DFT results

Crystal & Space group & System & measured & Method & Remark & Result \\
\hline
C$_{16}$H$_{13}$BrO$_2$ & P2$_1$, #4 & - & - & r2SCAN+rVV10 & - & average QTAIM atomic volume of C 10.2 Å^3; average QTAIM atomic volume of H 6.3 Å^3; average QTAIM atomic volume of O 16.2 Å^3; average QTAIM atomic volume of Br 32.2 Å^3 \\
Zn$_7$Ga$_4$Al & P$\bar{3}$m1, #164 & - & - & r²SCAN & - & electric field gradient V$_{zz}$ at Al -0.45 ×10²¹ V/m²; (V$_{xx}$ − V$_{yy}$)/V$_{zz}$ at the Al site 0.00; size of the Al NMR quadrupolar coupling C$_Q$ 1.60 MHz; highest Al NQR frequency 0.479 MHz \\
ZnInGeAs$_3$ & Cm, #8 & (001) face, top layer half a layer of Zn, then As & - & r2SCAN+rVV10 & - & workfunction 4.06 eV \\
TbBi$_2$O$_4$Br & P4/mmm, #123 & $\mathrm{Bi_{Tb}}$ & - & r2SCAN with HSE06 band edges & further charges may be stable & emission bandwidth at 300 K for electron capture by a center of charge +1 0.52 eV \\
ZnPdTeO$_6$ & P$\bar{3}$1c, #163 & - & - & r²SCAN & - & distance between the nearest tellurium and oxygen atoms 1.94 Å; distance between the nearest palladium and oxygen atoms 1.99 Å; distance between the nearest zinc and oxygen atoms 2.14 Å \\
AgMoP$_2$S$_6$ & P2/c, #13 & - & - & rSCAN & - & electronic density of states near the Fermi level (within about 0.4 eV) 0.178 states/eV per atom \\
LaAtBr & Cmcm, #63 & - & - & r2SCAN+rVV10 & - & total DOS at the Fermi energy calculated with SOC 0.34 per eV per atom \\
FePt$_3$Zn & C2/c, #15 & - & - & r²SCAN & - & intraband plasma frequency 4.88 eV; r.m.s. Fermi speed 5.32 ×10⁵ m/s; ρ$_{0λ}$ product 13.0 ×10⁻¹⁶ Ω m²; ħω_p,min 4.19 eV; ħω_p (max) 5.31 eV; ρλ along the most favorable axis 10.6 ×10⁻¹⁶ Ω m² \\
V$_4$O$_5$F$_7$ & P1, #1 & - & - & HSE & - & calculated smallest direct band-gap energy E$_g$,dir 2.59 eV \\
La4MgIr & F-43m & - & - & r²SCAN & - & density of states at the Fermi level 0.82 per eV per atom \\
V3Mn8Ga & P3m1 & - & - & r²SCAN & - & E$_{form}$ 0.08 eV per atom \\
NiPtZn$_3$Si & F$\bar{4}$3m, #216 & - & - & r²SCAN & - & net magnetization 0.00 μ_B/atom \\
K$_3$Pr$_2$DyS$_6$ & C2/m, #12 & - & - & r2SCAN+rVV10 & 4f levels left out & hull distance 5 meV/atom; density 3.85 g cm⁻³ \\
LaAgAu & Pmma, #51 & - & - & r²SCAN & - & number of 5d electrons per lanthanum atom in filled states 2.2; E$_F$-referenced center of mass of the occupied La 5d partial DOS -2.40 eV; number of 4f electrons per lanthanum atom in filled states 0.2; E$_F$-referenced center of mass of the occupied La 4f partial DOS -2.11 eV; number of 4d electrons per silver atom in filled states 9.8; E$_F$-referenced center of mass of the occupied Ag 4d partial DOS -4.90 eV \\
braunite Mn$_7$SiO$_{12}$ & - & - & density = 4.8 g/cm³ (braunite) & r2SCAN+U & - & hull distance 0.0 meV/atom; density 4.77 g cm⁻³ \\
Ru$_2$MoGa & Fm$\bar{3}$m, #225 & - & - & r²SCAN & - & cell volume per atom 14.2 Å³ per atom \\
Pb2SmAl3O8 & Pn-3m & Bi on Pb's site & - & r2SCAN with HSE06 band edges & further charges may be stable; The perfect crystal gains by a distortion that a defect or a carrier set off in another calculation, so it is probably unstable at 0 K, and these numbers are for the undistorted form & FWHM at 300 K of the luminescence from hole capture by a centre of charge 0 0.71 eV \\
Co$_2$TeO$_6$ & P$\bar{3}$1m, #162 & - & - & r2SCAN+U+rVV10 & - & cell volume per atom 10.8 Å³ per atom \\
BaNiAs$_2$ & Cmcm, #63 & - & - & r²SCAN & - & ε′(633 nm) -1.6; Im(ε) at 633 nm 13 \\
In(101) deposited on ZrO$_2$(001) (baddeleyite structure) & - & - & - & r2SCAN+rVV10 & this method failed a lab check: a work of adhesion's change between two substrates & W$_{sep}$ 0.630 J/m²; adhesion energy W$_{ad}$ (capped at twice the metal's surface energy) 0.634 J/m²; wetting angle 76.9 degrees \\
Cu2RhTiO6 & Ibca & - & - & r²SCAN & - & net magnetization 0.00 μ_B/atom \\
Tb$_6$Co$_2$Ga & Immm, #71 & - & - & r²SCAN & - & nearest-neighbour Co–Co distance 2.20 Å; distance between the nearest terbium and cobalt atoms 2.71 Å; distance between the nearest terbium and gallium atoms 3.01 Å \\
K$_4$AgPu$_3$O$_{12}$ & C2/m, #12 & - & - & r2SCAN+U & - & calculated band gap with SOC 0.89 eV \\
RbBaCrF$_6$ & Imma, #74 & - & - & r2SCAN+U & - & m*$_{DOS}$ (electrons) 2.3 m_e; conduction-band effective DOS at 300 K 9e+19 cm^-3; spacing of the two lowest conduction bands in the spin channel of the CBM 1.26 eV; energy separation to the opposite-spin conduction band minimum 1.34 eV; hole DOS mass m$_{dh}$ 25 m_e; effective valence band density of states (300 K) 3.2e+21 cm^-3 \\
MnSe & P4/nmm, #129 & - & MnSe (Fm-3m): refractive index = 3.12 (at 589 nm) & r2SCAN+rVV10 shifted to the HSE06 gap & - & ordinary-ray index of refraction at a wavelength of 589 nm 2.85; refractive index n$_c$ at 589 nm 2.47 \\
CsMnRu$_2$O$_8$ & P$\bar{1}$, #2 & - & - & HSE & - & calculated smallest direct band-gap energy E$_g$,dir 1.90 eV \\
Na$_3$Ce$_2$PuS$_6$ & C2/m, #12 & - & - & r²SCAN & - & hull distance 0.0 meV/atom; cohesive energy per atom 4.72 eV per atom; density 4.43 g cm⁻³; formation energy per atom including spin-orbit coupling -2.034 eV per atom \\
Zr$_2$Ir$_2$NiCuAl$_2$ & P$\bar{4}$m2, #115 & - & - & GGA-PBEsol & - & electronic density of states near the Fermi level (within about 0.4 eV) 0.635 states/eV per atom \\
Ta$_3$Mo$_3$N$_4$ & P4mm, #99 & (100) face, top layer TaMo$_2$N$_2$, then Ta$_2$MoN$_2$ & - & r²SCAN & - & workfunction 3.93 eV \\
BiInO$_3$(100)/KO(110) & - & - & - & r2SCAN+rVV10 & - & W$_{sep}$ 0.77 J/m²; d$_{min}$ (film–substrate) 2.13 Å; interface dipole 2.38 eV \\
Cr3Si-type Nb$_3$Sb & - & $\mathrm{Va_{Nb}}^{0}$, Nb-rich chemical potentials & - & r²SCAN & - & formation energy E$_f$ 2.54 eV \\
GeSb$_2$Te$_4$(0001)/YTaO$_4$(001) & - & - & - & r2SCAN+rVV10 & - & W$_{sep}$ 0.35 J/m²; d$_{min}$ (film–substrate) 3.10 Å; interface dipole -0.50 eV \\